Simulation summary

Compound  Symmetry  System  Theory  Remark  Relative energy vs. the P3m1 ordering with 40% heteroatomic pairs [meV/atom]
trigonal Ga4N2PAs  P3m1  P3m1 order with 10% unlike pairs  revTPSS  doubtful: it includes the strain energy of another functional's geometry  -20.45